## Nb$_{8}$Ta$_{3}$(001) slab [C2/m], 18.6-Å-thick slab
HSE results
density of states within about 0.2 eV of the Fermi level: 1.031 states/eV per atom

## Sn$_{6}$Ru$_{4}$Ce [I-42m]
r²SCAN results
bulk modulus: 126 GPa

## AgCd2ZnF8 [P-1]
r2SCAN shifted to the HSE06 gap results
refractive index at 589 nm (at 50° from b): 1.55
refractive index at 589 nm (at 33° from c): 1.70
refractive index at 589 nm (at 42° from a): 1.75

## HfSiO4 [I41/amd], N on O's site next to P on Si's site
PBE0 results
transition level above valence band (+2/+1): 1.35 eV
transition level above valence band (+1/0): 2.08 eV
transition level above valence band (0/-2): 6.59 eV

## ThHfCl$_{8}$ [I-4m2]
HSE06+BSE results
remark: doubtful
binding energy of the lowest direct exciton: 0.811 eV
refractive index at 589 nm with excitons: 2.172

## InAgAuSn [I-4m2]
r²SCAN results
density: 10.66 g/cm³
mean distance to the nearest neighbour: 3.058 Å
lattice constant a: 4.325 Å
lattice constant c: 8.963 Å
mean distance from the Sn site to its 12 nearest neighbours: 3.096 Å

## MoS$_{2}$(0001) (P6$_{3}$/mmc)/Ge$_{2}$As$_{2}$Te$_{5}$(0001) (P-3m1) stack
r2SCAN+rVV10 results
work of separation: 0.30 J/m²
shortest distance across: 3.56 Å
interface dipole: 0.15 eV

## SnHf$_{5}$Ge$_{2}$ [I4/mcm]
r²SCAN results
plasma frequency: 2.59 eV
rms Fermi velocity: 2.46 ×10⁵ m/s
resistivity times mean free path: 20.2 ×10⁻¹⁶ Ω m²
lowest plasma frequency: 2.11 eV
highest plasma frequency: 2.80 eV
resistivity times mean free path along best axis: 18.2 ×10⁻¹⁶ Ω m²

## Tl$_{2}$KNaBr$_{4}$ [Cmmm]
r²SCAN results
density: 4.728 g/cm³
mean distance to the nearest neighbour: 3.192 Å
lattice constant a: 9.247 Å
lattice constant b: 13.04 Å
lattice constant c: 4.606 Å
mean distance from Tl to its 6 nearest neighbours: 3.265 Å

## V$_{2}$YGdO$_{8}$ [I-4m2], at T = 300 K
r²SCAN results
lattice thermal conductivity: 7.8 W/(m K)
isotopically pure lattice thermal conductivity: 7.8 W/(m K)
lattice thermal conductivity in 100 nm grains: 5.3 W/(m K)
lattice thermal diffusivity: 3.4 mm²/s
isochoric heat capacity: 2.28 MJ/(m³ K)
heat capacity weighted anharmonic linewidth percent of frequency: 2.0

## cesium trichlorostannate (CsSnCl$_{3}$) [I4/mcm], at the lattice parameters of CsSnBr$_{3}$
PBEsol0 results
lowest optical phonon at the zone centre (negative if imaginary): -140.6 cm⁻¹

## Pd$_{3}$Sc$_{2}$Y [P4/mmm], 5 GPa
r²SCAN results
density of states within about 0.2 eV of the Fermi level: 0.592 states/eV per atom

## Mo$_{2}$O$_{13}$P$_{3}$ [Cc]
r2SCAN+U results
hole mass (at 13° from the normal to the bc plane): 6.5 m_e
hole mass (at 13° from c): 24 m_e

## Hf6RhIr5 [C2/m]
r²SCAN results
states at Fermi level with spin-orbit coupling: 0.38 per eV per atom
cohesive energy with spin-orbit coupling: 7.15 eV/atom

## Cr$_{3}$FeTe$_{6}$ [P-31c]
r²SCAN results
density: 6.46 g/cm³
energy above competing phases: 17 meV/atom
cohesive energy: 3.23 eV/atom
states at Fermi level: 0.33 per eV per atom

## Y2Pd2Cu15 [R-3m]
r²SCAN results
field gradient Vzz (Pd): 6.35 ×10²¹ V/m²
field gradient's asymmetry (Pd): 0.00
quadrupole coupling size (Pd): 101 MHz
highest NQR line (Pd): 30.4 MHz

## ZnCaAs [C2/m]
r2SCAN + spin-orbit coupling results
remark: The undoped crystal's own electrons and holes change the coefficient by 10 μV/K or more up to 10¹⁸ per cm³ at 600 K and up to 10¹⁹ at 900 K, and the second set's often at heavier doping and lower temperature too. Those values hang on the gap, and on giving electrons and holes the same relaxation time. r2SCAN usually makes a gap too narrow. HSE06 gives these bands a gap of 0.77 eV
undoped conductivity over relaxation time (300 K): 1.3e-05 ×10¹⁸ per Ω m s
undoped conductivity over relaxation time (600 K): 0.014 ×10¹⁸ per Ω m s
undoped conductivity over relaxation time (900 K): 0.20 ×10¹⁸ per Ω m s

## GaAg$_{5}$Br$_{8}$ [I-4m2]
r2SCAN+rVV10 results
mean Bader charge (Ag): 0.45 e
mean Bader charge (Ga): 1.41 e
mean Bader charge (Br): -0.46 e

## Ba3CuTe2O9 [P-3m1]
r²SCAN results
formation energy: -1.98 eV/atom

## BaIn2O4 [P21/c], La on Ba's site, site 4e at 0.25 0.74 0.31
r2SCAN with HSE06 band edges results
remark: further charges may be stable
transition level above valence band (+1/0): 2.70 eV
transition level below conduction band (+1/0): 0.01 eV

## HfSeTe [I212121]
HSE results
volume: 38.3 Å³/atom

## Ca$_{5}$N$_{2}$S$_{2}$ [C2/m]
r²SCAN results
mean phonon frequency (Ca): 197 cm-1
mean phonon frequency (N): 362 cm-1
mean phonon frequency (S): 213 cm-1

## Cs2Sc2UTe6 [C2/m]
r2SCAN+rVV10 results
quadrupole coupling size (Sc): 1.79 MHz
highest NQR line (Sc): 0.381 MHz

## ZnIr$_{4}$Sc$_{3}$ [P4/mmm]
PBEsol+DMFT at 600 K with a fixed double counting, paramagnetic results
paramagnet's gap by DMFT: 0.0 eV
mass enhancement by DMFT: 1.06
electronic heat capacity coefficient γ by DMFT, per formula unit: 5.8 mJ/(mol K²)
largest instantaneous local moment along one axis by DMFT: 1.26 μB
paramagnet's largest lasting local moment along one axis by DMFT: 0.06 μB

## InCu$_{2}$Ti$_{2}$ [P4/mbm]
r²SCAN results
mean Bader charge (Ti): 1.29 e
mean Bader charge (Cu): -1.10 e
mean Bader charge (In): -0.39 e

## ZrCuNaS$_{3}$ [Cmcm], Hg on the Cu site, on 1 of 6 sublattice sites
r²SCAN results
lattice constant a: 3.707 Å
lattice constant b: 13.08 Å
lattice constant c: 9.903 Å
mean distance from the doped site to its 4 nearest neighbours: 2.490 Å
change in volume per atom: 2.198 %

## rock salt lead sulphide, Ru on the Pb site, on 1 of 16 sublattice sites
GGA-PBEsol results
substitution energy: 2.78 eV

## Rh$_{2}$Mg$_{5}$Y [Immm]
r²SCAN results
elastic constant (C11): 90.4 GPa
elastic constant (C12): 46.4 GPa
elastic constant (C13): 60.3 GPa
elastic constant (C22): 119 GPa
elastic constant (C23): 33.2 GPa
elastic constant (C33): 108 GPa

## Sr9In4N [I4/m]
r²SCAN results
nearest neighbours (Sr–N): 2.53 Å
nearest neighbours (Sr–In): 3.43 Å

## LiLuSe2 [R-3m]
r²SCAN results
bulk modulus: 46 GPa

## ScIBr2 [C2/m]
r2SCAN+rVV10 results
energy above hull: 5 meV/atom
cohesive energy: 3.93 eV/atom
density: 4.17 g/cm³
formation energy with spin-orbit coupling: -1.768 eV/atom

## In$_{2}$Ir$_{2}$Sr [I4/mmm], Cd on the In site, on 1 of 10 sublattice sites
r2SCAN+SOC results
remark: doubtful: it includes the strain energy of another functional's geometry
substitution energy: 0.63 eV